Simulation summary

compound  space group  case  functional  remark  result
Sc2CoAg  P4/mmm  -  PBEsol+DMFT  -  largest lasting moment of a d shell in the paramagnet 0.435 μB; largest instantaneous moment of a d shell 1.489 μB; mass enhancement of the quasiparticles 1.432
amorphous Mo79W21  -  -  DFT-r2SCAN  a learned potential made the glass; some cells are partly ordered  Kubo-Greenwood resistivity at 300 K 101 μΩ cm
Cs4MgZn5Te8  C2  -  DFT-r2SCAN  -  calculated band gap 2.31 eV
Sr5Ti2N6  #15  La incorporated on the Sr sublattice, site 8f at 0.16 0.38 0.72  r2SCAN with HSE06 band edges  further charges may be stable  transition level above valence band (+1/0) 2.23 eV; transition level below conduction band (+1/0) 0.36 eV
CdZn2Cl6  C2/c  -  r2SCAN+rVV10  -  electron mass (at 9° from a) 0.42 m_e; electron mass (at 9° from the normal to the ab plane) 0.50 m_e; electron mass (along b) 0.57 m_e
La6SbAs5  #12  -  r2SCAN+rVV10  -  interband ε2 (3 eV) 9.2; interband ε2 (5 eV) 8.0
Fm-3m holmium monosulfide (100)/P4/nmm lanthanum copper oxyselenide (102)  -  -  r2SCAN+rVV10  -  shortest distance across 2.22 Å; interface dipole -0.0316 eV
C28H24N2O4S2  #2  -  r2SCAN+rVV10 shifted to the HSE06 gap  -  refractive index at long wavelengths 1.85; electronic permittivity 3.41; refractive index at 589 nm 1.93; birefringence at long wavelengths 0.414; birefringence at 589 nm 0.524; Abbe number 11
HfPd6Pt  #123  -  DFT-r2SCAN  -  absorption of a small sphere in water (400 to 700 nm) 12 μm²/μm³; absorption of a small sphere in water (700 to 1350 nm) 5.2 μm²/μm³
SrMgZn  #129  -  PET-OMAD-S (machine-learned potential)  -  lowest optical phonon at the zone centre (negative if imaginary) 82.91 cm⁻¹
SrCuScTe3  Cmcm  -  DFT-r2SCAN  -  bulk modulus 44 GPa
Ca2Mg(CO3)3  #159  at 300 K  DFT-r2SCAN  -  isochoric heat capacity 2.30 MJ/(m³ K)
Sc6Fe3Zn3BC2  #12  -  GAM  -  density of states within about 0.4 eV of the Fermi level 0.549 states/eV per atom
VRhIr  #63  -  DFT-r2SCAN  -  nearest neighbours (V–Rh) 2.61 Å; nearest neighbours (V–Ir) 2.66 Å
ordered Ta0.75Nb0.25Se2  #164  -  r2SCAN+D3(BJ)  -  volume 22.0 Å³/atom
V2Ni4Al3Ga3  I4/mmm  -  DFT-r2SCAN  -  formation energy -0.44 eV/atom